Computed values

Na2Pb2Ge2O7 (space group P-3); r2SCAN meta-GGA; hole effective mass in the ab plane: 3.1 m_e; c-axis hole effective mass: 1.4 m_e
CsEuP4O12 (space group P21/c); r2SCAN meta-GGA; mh* along b: 18 m_e; hole effective mass at 8° from [10−1]: 27 m_e; hole effective mass at 6° from [101]: 49 m_e
Mn3(PO4)2 (space group P2_1/c); r²SCAN+U; mh* along b: 3.5 m_e; hole effective mass at 22° from [101]: 8.0 m_e; hole effective mass at 12° from [10−1]: 32 m_e
K2Fe(PO4)2 (space group P-3); r²SCAN+U; hole effective mass in the ab plane: 30 m_e; c-axis hole effective mass: 22 m_e
Tl3TiSb3S8 (space group R-3m); r²SCAN+rVV10; hole effective mass in the ab plane: 0.33 m_e; c-axis hole effective mass: 0.62 m_e
BaCu2SnSe4 (space group Ama2); r²SCAN+rVV10; effective mass of holes in the a direction: 0.66 m_e; c-axis hole effective mass: 3.2 m_e; mh* along b: 4.4 m_e
KAgMnBr6 (space group P312); r²SCAN+U+rVV10; hole effective mass in the ab plane: 5.3 m_e
Am4Zr3O12 (space group P-1); r2SCAN meta-GGA; hole effective mass at 8° from [01−1]: 11 m_e; hole mass 22° off the bc-plane normal: 32 m_e
Tl5US5 (space group C2/m); r²SCAN+rVV10; mh* along b: 22 m_e
NaTi2O2(AsO4) (space group C2/c); r2SCAN meta-GGA; hole effective mass at 8° from [101]: 1.7 m_e; mh* along b: 2.6 m_e; hole band mass in a direction inclined at 23° to [001]: 5.2 m_e
C6H13O3PSe (space group Cc); r²SCAN+rVV10; hole band mass in a direction inclined at 8° to [001]: 36 m_e
TiCl3 (space group C2/m); r²SCAN+U+rVV10; hole effective mass along [10−1]: 8.8 m_e; mh* along b: 8.8 m_e; hole effective mass at 3° from [101]: 28 m_e